Within first-order quasi-harmonic phonons in HSE06 (with r2SCAN's k-mesh correction), MgGeAs2 in I-42d is found to have a B_Reuss at 300 K from HSE06 of 58.4 GPa, a HSE06 mean CLTE, 300 K to 1000 K of 5.8 ppm/°C, a coefficient of linear thermal expansion α_L at 300 K, averaged over directions (HSE06 hybrid functional) of 5.2 ppm/°C, a thermodynamic Grüneisen parameter at 300 K calculated with the HSE06 hybrid functional of 0.59, an isobaric molar heat capacity at 300 K using the HSE06 hybrid functional of 92.0 J/(mol K) and a thermal pressure coefficient γ_V at 300 K calculated with HSE06 of 0.91 MPa/K.
Within first-order quasi-harmonic phonons in HSE06 (with r2SCAN's k-mesh correction), ZnAlSbTe in R3m is found to have a B_Reuss at 300 K from HSE06 of 49.7 GPa, a coefficient of linear thermal expansion α_L at 300 K, averaged over directions (HSE06 hybrid functional) of 6.9 ppm/°C, a thermodynamic Grüneisen parameter at 300 K calculated with the HSE06 hybrid functional of 0.79, an isobaric molar heat capacity at 300 K using the HSE06 hybrid functional of 94.0 J/(mol K), a thermal pressure coefficient γ_V at 300 K calculated with HSE06 of 1.04 MPa/K and a HSE06 equilibrium volume at 300 K with phonon contributions of 29.42 A^3/atom.